Calculated properties

r2SCAN gives Zn5TeSe4 in I-4m2 a magnetic moment of 0.00 μB/formula unit.
vdW-DF-cx gives TiIn3O6 in R3 a net magnetic moment of 0.00 μB/formula unit.
PBEsol predicts that half-Heusler MnPdSb in F-43m has a magnetic moment of 4.09 μB/formula unit.
r2SCAN gives Be4Si2C5 in P-3m1 a net moment of 0.00 μB/formula unit.
optB86b-vdW gives Cd(NH3)(NH2)I in Cm a magnetic moment of 0.00 μB per formula unit.
r2SCAN gives Ac4C9 in I-43d a magnetic moment per formula unit of 0.00 μB.
r2SCAN+U gives NbV2O6 in P21/c (remark: the magnetic order is undecided) a magnetic moment per formula unit of 3.00 μB.
r2SCAN+rVV10 predicts that Li2CaNpCl8 in P-1 has a total spin moment of 3.0 μB/formula unit.
r2SCAN+rVV10 gives Ba13Pd2Pt5 in C2/m a total spin moment of 0.00 μB/formula unit.
r2SCAN predicts that CsRb2LaF6 in R3 has a magnetic moment of 0.00 μB/formula unit.
PBE predicts that UPdSi in Pnma has a magnetic moment per formula unit of 2.03 μB.
r2SCAN+U gives BeMn4SiB4PoO12 in I-4 a total magnetic moment of 0.00 μB per formula unit.
r2SCAN+rVV10 gives KTi3Te6 in P-31m (remark: the magnetic order is undecided) a net moment of 1.22 μB/formula unit.
r2SCAN gives Sc2Pd3Ga in P-3m1 a magnetic moment of 0.00 μB per formula unit.
r2SCAN+rVV10 gives HfTaAs2 in P-6m2 (remark: the magnetic order is undecided) a net magnetic moment of 0.63 μB per formula unit.
PBE+U predicts that Gd2Ni21C6 in Fm-3m (remark: another spin order may be lower) has a net magnetic moment of 13.69 μB per formula unit.